Simulation summary

- K3SeO4F (space group I4/mcm), substitutional Sr on the K site, site 8h at 0.19 0.69 0: r2SCAN with HSE06 band edges unpaired electrons (charge +1) 0.00, unpaired electrons (charge 0) 1, unpaired electrons (charge -1) 0.00
- KCdSb (space group P4/nmm), interstitial Sb: r2SCAN+rVV10 with HSE06 band edges unpaired electrons (charge +1) 0.00, unpaired electrons (charge 0) 1
- Zn2Li3SbO6 (space group C2/m), substitutional N on the O site, site 8j at 0.23 0.34 0.74: r2SCAN with HSE06 band edges unpaired electrons (charge +1) 2, unpaired electrons (charge 0) 1, unpaired electrons (charge -1) 0.00
- VInO4-V, substitutional Cl on the O site, site 4g at 0.25 0.12 0.61: r2SCAN with HSE06 band edges (remark: further charges may be stable) unpaired electrons (charge +1) 0.00, unpaired electrons (charge 0) 1
- KNa2YSi6O15 (space group Imma), Mg on Na's site: r2SCAN with HSE06 band edges (remark: further charges may be stable) unpaired electrons (charge +1) 0.00, unpaired electrons (charge 0) 1
- SnMgN2 (space group I-42d), Mg on the Sn site: r2SCAN with HSE06 band edges (remark: further charges may be stable) unpaired electrons (charge -1) 1, unpaired electrons (charge -2) 0.00
- monoclinic TaInO4, substitutional Mg on the In site: r2SCAN with HSE06 band edges unpaired electrons (charge 0) 1, unpaired electrons (charge -1) 0.00
- BaLa2PtO5 (space group P4/mbm), La vacancy: r2SCAN with HSE06 band edges (remark: further charges may be stable) unpaired electrons (charge -2) 1, unpaired electrons (charge -3) 0.00